First-principles data

Within RPA@r2SCAN, AgRhS2 [#160] is found to have an energy difference ΔE with respect to the R-3m phase of 25.89 meV/atom.
Within r2SCAN meta-GGA, Li7H5O [Cmcm] is found to have a mean atoms-in-molecules (AIM) charge on Li of 0.87 e, a mean atoms-in-molecules (AIM) charge on O of -1.73 e and a mean atoms-in-molecules (AIM) charge on H of -0.87 e.
Within r2SCAN meta-GGA, Gd2Zr2O7 [C2/m] is found to have an energy above the convex hull of 117 meV/atom, an E_coh of 7.22 eV/atom and a mass density of 5.48 g/cm^3.
Ru-99 Mossbauer data on MgRu2Sb2 [#139] was studied in r2SCAN meta-GGA, where its Ru IS vs. Ru metal equals -0.70 mm/s, its nuclear quadrupole coupling constant of ruthenium equals -0.03 mm/s, its main component V_zz of the EFG tensor at Ru equals -0.41 ×10²¹ V/m² and its EFG asymmetry parameter η at the Ru site equals 0.00.
An Al-on-In substitution (AlIn) in YCo2In [#51] (on 1 of 8 sublattice sites) was studied in r2SCAN meta-GGA, where its lattice parameter a equals 4.960 Å, its length of lattice vector b equals 4.019 Å, its c-axis lattice parameter equals 7.211 Å, its average distance from the dopant site to its 4 nearest neighbors equals 2.608 Å and its atomic volume change ΔΩ/Ω_0 equals -1.000 %.
Na2BiAuCl6 [#1] was studied in r2SCAN shifted to the HSE06 gap + SOC, where its absorption threshold for vertical transitions at α = 1 μm⁻¹ equals 3.29 eV, its theoretical optical absorption onset relative to E_g equals 0.05 eV, its absorption threshold for vertical transitions at α = 10 μm⁻¹ equals 3.61 eV, its linear absorption coefficient (direct transitions, 589 nm) equals 0.00 per μm and its ideal solar cell efficiency for a 0.5 μm thick absorber with direct absorption only equals 2.2 %.
Na2Os2O7 [#74] was studied in r2SCAN meta-GGA, where its formation energy from the elements equals -1.40 eV/atom.
VReFe4 [F-43m] (+2% biaxial strain in the (001) plane) was studied in vdW-DF2, where its theoretical band gap equals 0.00 eV.
Within HSE03, GdPd2Si2 [I4/mmm] (-4.5% uniaxial strain along [001], other dimensions held) is found to have a theoretical band gap of 0.00 eV.
Within r2SCAN+rVV10, HgCd2Te3 [#9] is found to have an energy above the convex hull of 4 meV/atom, an E_coh of 2.21 eV/atom, a mass density of 6.46 g/cm^3 and a formation energy per atom including spin-orbit coupling of -0.395 eV/atom.
Fe6NiGe6 [#71] was studied in r2SCAN meta-GGA, where its worst-axis ρ_0λ equals 44.4 ×10⁻¹⁶ Ω m².
An Al-on-Pb substitution (AlPb) in Li8PbO6 [#148] was studied in r2SCAN with HSE06 band edges (remark: further charges may be stable), where its zero-phonon line for electron capture in charge state 0 equals 2.44 eV, its reorganisation energy λ for electron capture by a centre of charge 0 equals 1.42 eV, its mean phonon energy ħω for electron capture at q = 0 equals 65 meV, its lower-bound Huang-Rhys factor for capture of an electron by the defect with charge 0 equals 21.8, its classical nonradiative multiphonon (NMP) barrier for electron capture in charge state 0 equals 0.19 eV and its free-to-bound emission peak (radiative electron capture, initial q = 0) equals 1.03 eV.